Computed values

At the GGA-PBEsol level, Nb3Zn (Pm-3n) shows a unit cell volume of 132.9 Å³ and a number of formula units Z of 2.
According to optB86b-vdW, SnO (P21/c, no. 14) has a unit cell volume of 157.2 Å³ and a number of atoms in the cell of 8.
At the r²SCAN level, NbWB (C2/m, no. 12) shows a unit cell volume (12 atoms) of 154.8 Å³.
According to r²SCAN+SOC, ScTiCu (P4/nmm, no. 129) has a unit cell volume of 104.2 Å³, a number of atoms in the cell of 6 and a volume per atom of 17.36 Å³.
According to PET-OMat-S (machine-learned potential), GaAlN2 (C2, no. 5) has a unit cell volume of 261.2 Å³ and a number of formula units Z of 6.
According to DFT-LDA, A15 Cr3Ru has a unit cell volume (Z = 2) of 92.89 Å³.
At the r²SCAN level, Ba5Ge3 (P4/ncc) shows a unit cell volume (Z = 4) of 1223 Å³.
At the HSE level, hexagonal La2O3 shows a unit cell volume of 81.70 Å³ and a number of atoms in the cell of 5.
According to r²SCAN, Ta2Ni3Rh (R-3m, no. 166) has a unit cell volume (hexagonal axes, 18 atoms) of 239.6 Å³.
According to SevenNet-0 (machine-learned potential), ordered Hf0.5Zr0.5O2 (P-4m2, no. 115) has a unit cell volume of 68.97 Å³, a number of atoms in the cell of 6 and a volume per atom of 11.49 Å³.
According to MS-B86bl, SrCaY4Ag4Au2 (Imm2, no. 44) has a unit cell volume of 597.4 Å³ and a number of formula units Z of 2.
According to r²SCAN, ScZr4Zn (P4/mmm, no. 123) has a unit cell volume (6 atoms) of 132.5 Å³.
According to HSE, CrB-type NbB (Cmcm) has a unit cell volume of 90.08 Å³ and a number of formula units Z of 4.
According to r²SCAN, HfMnGe (P-62m) has a unit cell volume of 149.1 Å³, a number of atoms in the cell of 9 and a volume per atom of 16.56 Å³.
According to r²SCAN+U, La2CuRhO6 (P21/m, no. 11) has a unit cell volume (40 atoms) of 495.6 Å³ and a volume per atom of 12.39 Å³.
According to EAM (force field), Ni2CuAl (P4/mmm) (remark: doubtful: it relaxed to a cell whose proportions differ from the given one's by over 8%) has a unit cell volume of 49.85 Å³ and a number of atoms in the cell of 4.
According to r²SCAN, CaCu5-type LaCo5 has a unit cell volume (6 atoms) of 87.98 Å³ and a volume per atom of 14.66 Å³.
At the r²SCAN level, Y3Cu4Si2 (C2/m) shows a unit cell volume (Z = 2) of 332.3 Å³.
According to r²SCAN+rVV10+SOC, CaHgAs (P-1, no. 2) has a unit cell volume (6 atoms) of 150.3 Å³.
At the GGA-PBEsol level, NiSi (Pmmn, no. 59) shows a unit cell volume (Z = 2) of 45.20 Å³.
According to r²SCAN+U, SrCaMn2O6 (Pmc21, no. 26) has a unit cell volume (20 atoms) of 213.2 Å³.
At the SevenNet-0 (machine-learned potential) level, BaCdH2O2F2 (Pm, no. 6) shows a unit cell volume (8 atoms) of 118.5 Å³.
According to r²SCAN, Sc6InSn (P4/mmm) has a unit cell volume (8 atoms) of 184.6 Å³.
According to r²SCAN, B2 HfCo (Pm-3m) has a unit cell volume (2 atoms) of 31.82 Å³ and a volume per atom of 15.91 Å³.